Simulation summary

| Compound | Symmetry | Method | Remark | Result |
|---|---|---|---|---|
| half-Heusler HfIrBi | F-43m | DFT (LDA) | - | conventional cell volume (Z = 4) 253.4 Å³ |
| AlN (aluminium nitride) | P6_3/mmc | r2SCAN+rVV10 | - | cell volume V 61.05 Å³; number of atoms in the cell 4 |
| BN | Fmm2 | DFT (LDA) | - | volume of the unit cell 69.00 Å³; number of formula units Z 4 |
| VNiPt6 | Pm | DFT-r2SCAN | - | conventional cell volume 116.8 Å³; number of formula units Z 1 |
| Al3PNSb | Imm2 | MACE-MPA-0 (machine-learned potential) | doubtful: it relaxed to a cell whose proportions differ from the given one's by over 8% | volume of the unit cell 224.8 Å³; number of atoms in the cell 12 |
| Cu2ZnGeTe2Se2 | P1 | DFT-r2SCAN | - | unit-cell volume 195.0 Å³; number of atoms in the cell 8 |
| RaSrTi2O6 | Pm-3m | r2SCAN+rVV10 | - | cell volume 500.4 Å³; number of formula units Z 4; volume per atom 12.51 Å³ |
| LuNbO4 (lutetium orthoniobate) | I4_1/amd | DFT-r2SCAN | - | unit cell volume (Z = 4) 336.5 Å³; volume per atom 14.02 Å³ |
| BeV2O6 | C2 | r2SCAN+rVV10 | - | volume of the unit cell (Z = 2) 239.0 Å³ |
| Bi2In2Se5 | P-3m1 | r2SCAN+rVV10 | - | volume of the conventional unit cell 244.3 Å³; number of atoms in the cell 9 |
| GeCuPF | P4/mmm | DFT-r2SCAN | - | cell volume 58.48 Å³; number of formula units Z 1 |
| HgPt(CN)2 | Fddd | r2SCAN+rVV10 | - | unit cell volume 800.6 Å³; number of atoms in the cell 48 |